DFT results

Within r2SCAN, orthorhombic BaAl4S7 in Pmn21, No. 31 is found to have a vibrational entropy (50 K) of 40 J/(mol K), a vibrational entropy (100 K) of 108 J/(mol K), a vibrational entropy (200 K) of 230 J/(mol K), a vibrational entropy (298 K) of 325 J/(mol K), a vibrational entropy (600 K) of 516 J/(mol K) and a vibrational entropy (1000 K) of 665 J/(mol K).
Within r2SCAN, amorphous Cu51La49 alloy (remark: a learned potential made the glass) is found to have a states at Fermi level of 0.88 per eV per atom and a bare Sommerfeld coefficient of 2.5 ×10⁻⁴ k_B/K per atom.
MnCu4S5 in I-4 was studied in PBEsol+DMFT, where its electronic heat capacity coefficient γ equals 22.00 mJ/(mol K²).
tetragonal LiRhGa5 in P4/mmm, No. 123 was studied in r2SCAN, where its energy above hull equals 31 meV/atom, its cohesive energy equals 3.39 eV/atom, its states at Fermi level equals 0.34 per eV per atom, its unenhanced Sommerfeld coefficient equals 5.67 mJ/(mol K²) and its density equals 6.75 g/cm³.